crystal & space group & functional & G0W0-BSE energy of the first direct exciton [eV] & calculated excitonic binding energy entering the optical bandgap [eV] \\
\hline
Zn$_{4}$B$_{6}$O$_{13}$ & I-43m & G0W0 with the Bethe-Salpeter equation (from r²SCAN) & 6.00 & 0.75 \\